{"compound": "Zn3InAlO6", "space_group": "R3m, #160", "method": "PET-OMat-S (machine-learned potential)", "cell volume (hexagonal axes) [Å³]": 393.6, "number of atoms in the cell": 33}